## Ta4In (space group C2/m)
DFT-r2SCAN results
tantalum 5d occupation number per atom: 4.0
centroid of the occupied Ta 5d PDOS (E_F = 0): -1.92 eV
indium 5s occupation number per atom: 1.0
centroid of the occupied In 5s PDOS (E_F = 0): -6.72 eV
indium 5p occupation number per atom: 2.4
centroid of the occupied In 5p PDOS (E_F = 0): -3.33 eV

## SnBeAsP (space group Cc, #9)
r2SCAN + SOC results
remark: The undoped crystal's own electrons and holes change the coefficient by 10 μV/K or more up to 10¹⁸ per cm³ at 900 K, and the second set's often at heavier doping and lower temperature too. Those values hang on the gap, and on giving electrons and holes the same relaxation time. r2SCAN usually makes a gap too narrow. HSE06 gives these bands a gap of 1.34 eV
600 K conductivity-to-relaxation-time ratio (undoped): 0.00046 ×10¹⁸ per Ω m s
900 K conductivity-to-relaxation-time ratio (undoped): 0.021 ×10¹⁸ per Ω m s

## HgZn2Se2Te (space group Cm, #8)
DFT-PBEsol results
remark: doubtful: it relaxed to a cell whose proportions differ from the given one's by over 8%
lowest Γ-point phonon frequency excluding acoustic modes (imaginary reported as negative): 21.30 cm^-1

## Ac3NdK4S8 (space group R-3m, #166)
r2SCAN+rVV10 results
d_NN(Nd–S): 2.90 Å
d_NN(Ac–S): 2.98 Å
d_NN(K–S): 3.23 Å

## GaLa3O6 (space group Cmc2_1, #36), O vacancy, at (0.16, 0.01, 0.27) on the 8b Wyckoff position
r2SCAN with HSE06 band edges results
remark: further charges may be stable
E_ZPL (hole capture, initial charge +1): 3.52 eV
lattice reorganization energy λ (h⁺ capture, initial q = +1): 0.90 eV
average vibrational quantum for hole capture by a center of charge +1: 42 meV
lower limit on the Huang–Rhys factor for hole capture by a center of charge +1: 21.4
classical NMP hole-capture barrier (initial charge state +1): 1.91 eV
luminescence band maximum for radiative capture of a hole by the defect with charge +1: 2.62 eV

## C3H3N7O3 (space group P-1, #2), under biaxial strain of -1.6% in the (100) plane
HSE06+D3 results
CBM effective mass: 7.74 m0

## CsRuP2O8 (space group P-3, #147)
DFT-HSE06 results
calculated VBM–CBM gap: 2.05 eV

## ScLa3O6 (space group R-3, #148)
DFT-r2SCAN results
modulus of rigidity (G): 45 GPa
E: 121 GPa

## RbAsIF3 (space group P-1)
DFT-r2SCAN results
CBM effective mass: 1.80 m0

## GaSeCl (space group Pmn2_1, #31)
DFT-HSE06 results
calculated direct band gap: 3.88 eV
bandgap calculated with spin–orbit coupling (SOC): 3.76 eV

## amorphous (SiO2)0.691(Al2O3)0.235(CaO)0.074
r2SCAN+rVV10 results
remark: a learned potential made the glass
mean Z*_Al: 2.65 e
mean Z*_Ca: 2.33 e
mean Z*_O: -1.66 e
mean Z*_Si: 3.14 e

## Pb5SO8 (space group P21/c), +2% biaxial strain in the (001) plane
DFT-r2SCAN results
E_strained − E_unstrained: 2.244 meV per atom
average in-plane normal stress (+ tensile, − compressive): 0.977 GPa